Simulation summary

rhombohedral W3Ta2 (space group R-3m) by PET-OMAD-S (machine-learned potential) -> ΔH_f -0.07 eV/atom
hexagonal WC(10-10) on tetragonal TaP(001) by r2SCAN+rVV10 -> smallest cross-interface atomic separation 2.03 Å
cubic ZrSr6O8 (space group Fm-3m), Pm on the Sr site by r2SCAN with HSE06 band edges (remark: further charges may be stable) -> N_unpaired (excluding 4f, q = +1) 0.00, N_unpaired (excluding 4f, q = 0) 1
monoclinic Zn11PdSr (space group C2/m) by r²SCAN -> reflectance at a wavelength of 450 nm 68 %, reflectance at a wavelength of 550 nm 68 %, reflectance at a wavelength of 633 nm 72 %, reflectance at a wavelength of 650 nm 73 %
cubic AuCu4Ho (space group F-43m) by r²SCAN -> Ho 5d partial density of states at the Fermi level per eV per Ho atom 0.97, Cu 3d partial density of states at the Fermi level per eV per Cu atom 0.18, Au 5d partial density of states at the Fermi level per eV per Au atom 0.039
monoclinic CrP2O6 (space group C2/c) by HSE -> theoretical band gap E_g 3.33 eV
tetragonal Al2Ru3Mn (space group P4/mmm) by DFT-LDA (remark: not the ground state) -> net magnetic moment μ 0.35 Bohr magnetons per atom
perovskite NiKF3 by r2SCAN+U -> spin magnetic moment of Ni 1.74 μB [lab value: ordered moment 1.9 μB (perovskite, for Ni, neutron diffraction)]
monoclinic V3MnO8 (space group Cm), for T = 600 K by r2SCAN+U -> κ_L along a in a single 100 nm grain 2.1 W/m·K, single-grain lattice thermal conductivity κ_l (b axis, 100 nm grain) 2.8 W/m·K, phonon thermal conductivity in the c direction inside one 100 nm grain 1.6 W/m·K
monoclinic TaLaSr2O6 (space group P21/c) by r2SCAN+SOC -> magnitude of the valence-band spin splitting 0.00 meV, k-linear spin-splitting coefficient of the valence band 0.00 eV Å, conduction-electron spin splitting 0.00 meV, spin-splitting parameter α of the conduction band 0.00 eV Å
monoclinic VTiKCl6 (space group C2/c) by r2SCAN+U+rVV10 -> avg. Bader vol. (K) 21.6 Å^3, avg. Bader vol. (Ti) 9.6 Å^3, avg. Bader vol. (V) 11.3 Å^3, avg. Bader vol. (Cl) 31.7 Å^3
monoclinic Cu2PtTi (space group P21/m) by r²SCAN -> real part ε_1 of the complex permittivity for 633 nm light 6.8, imaginary permittivity ε″ at 633 nm 27
monoclinic AlInTl2Te4 (space group C2) by r2SCAN+rVV10 -> first-neighbor distance r(Al–Te) 2.63 Å, first-neighbor distance r(In–Te) 2.81 Å, first-neighbor distance r(Tl–Te) 3.28 Å
WSiO5 (space group Pna21) by r²SCAN -> D_calc 4.84 g cm⁻³, ΔE vs. competing phases 53 meV atom⁻¹, cohesive energy (E_coh) 6.40 eV/atom
rhombohedral SiP (space group R3m), freestanding sheet, layer count 1 by HSE06+D3 -> cleaving energy 0.22 J/m2
monoclinic Np3CdRb2O12 (space group C2/c) by r²SCAN -> first-neighbor distance r(Np–O) 1.86 Å, first-neighbor distance r(Cd–O) 2.25 Å, first-neighbor distance r(Rb–O) 2.98 Å